First-principles data

CuIn2S4 (Fd-3m) by PET-MAD-S 1.6 (machine-learned potential) → unit cell volume 1166 Å³, number of formula units Z 8
Ir₇Ta (#225) by PET-OMat-S (machine-learned potential) → volume of the conventional unit cell 474.9 Å³, number of formula units Z 4, volume per atom 14.84 Å³
La6RhSn2 (P-62m) by DFT (PBEsol) → cell volume V (9 atoms) 267.6 Å³, volume per atom 29.73 Å³
CuPt-ordered AsIn₂P by r2SCAN meta-GGA → volume of the unit cell (hexagonal axes) 325.1 Å³, number of atoms in the cell 12, volume per atom 27.09 Å³
Co4PdNi (Amm2) by EAM (force field) → volume of the conventional unit cell 141.8 Å³, number of formula units Z 2
Mg3RuO5 (P21/m) by r2SCAN meta-GGA → conventional cell volume 707.8 Å³, number of formula units Z 8, volume per atom 9.830 Å³
Ga₃Zn₃Zr₂ (#47) by r2SCAN meta-GGA → unit-cell volume 131.4 Å³, number of formula units Z 1
YSc3O6 (R-3) by MACE-MPA-0 (machine-learned potential) → cell volume V (hexagonal axes) 406.2 Å³, number of atoms in the cell 30
AgBiO₅V (#15) by r2SCAN meta-GGA → volume of the unit cell 481.3 Å³, number of atoms in the cell 32
Hf3ZrC4 (P-6m2) by rVV10 → volume of the conventional unit cell 103.3 Å³, number of atoms in the cell 8
zinc-blende GeSn by revTPSS → unit cell volume (8 atoms) 231.4 Å³
As₄Co₃CuTa (#6) by r2SCAN+rVV10 → unit cell volume (Z = 8) 1002 Å³
AlIn₂Sb₃ (#44) by PET-OMat-S+D3(BJ) (machine-learned potential) → volume of the conventional unit cell (12 atoms) 394.9 Å³, volume per atom 32.91 Å³
Al₃Zn (#65) by r2SCAN meta-GGA → cell volume V (8 atoms) 125.0 Å³
Sn2Sb3O10 (C2/m) by SevenNet-l3i5 (machine-learned potential) → cell volume 416.4 Å³, number of atoms in the cell 30
CdI2-type I₂Mg by rev-vdW-DF2 → unit-cell volume 102.8 Å³, number of formula units Z 1
Al₃As₂InP₂ (#156) by DFT (PBEsol) → volume of the unit cell 182.6 Å³, number of atoms in the cell 8
AgGa₃ (#25) by r2SCAN+rVV10 → conventional cell volume (Z = 1) 70.28 Å³, volume per atom 17.57 Å³
In₂Po₄Ra (#97) by r2SCAN meta-GGA → cell volume (14 atoms) 597.9 Å³
O₃Sc₂ (#167) by PET-OMAD-S (machine-learned potential) → unit-cell volume (hexagonal axes) 345.3 Å³, number of atoms in the cell 30
PtCuAl (Imma) by PET-OMat-S (machine-learned potential) → conventional cell volume 165.0 Å³, number of atoms in the cell 12
Cu₂InSc₃ (#123) by DFT (PBEsol) → cell volume 109.1 Å³, number of formula units Z 1
LaPt3 (Pm-3m) by rSCAN → unit cell volume 75.20 Å³, number of atoms in the cell 4, volume per atom 18.80 Å³
Ga₂SiTe (#122) by DFT-LDA → unit-cell volume (16 atoms) 400.3 Å³
Hf2SnS6 (C2/m) by r2SCAN+D3(BJ) → unit cell volume (Z = 2) 407.0 Å³
CuZnSi2O6 (P3m1) by DFT (PBEsol) → unit cell volume (10 atoms) 94.89 Å³
ClIn (#139) by rev-vdW-DF2 → unit cell volume (Z = 4) 268.7 Å³, volume per atom 33.59 Å³
Cd₃O₈P₂Zn₂ (#14) by r2SCAN+rVV10 → cell volume (Z = 2) 436.8 Å³
BaHfSe₄Sr (#6) by DFT (PBEsol) → unit cell volume 431.0 Å³, number of atoms in the cell 14
Mg₂Se₅W (#187) by r2SCAN+rVV10 → conventional cell volume (Z = 1) 171.1 Å³, volume per atom 21.39 Å³
Ca₃LaRh₂ (#12) by r2SCAN meta-GGA → unit cell volume (Z = 4) 644.2 Å³, volume per atom 26.84 Å³
AsBePSn (#24) by HSE03 → unit cell volume (Z = 4) 334.9 Å³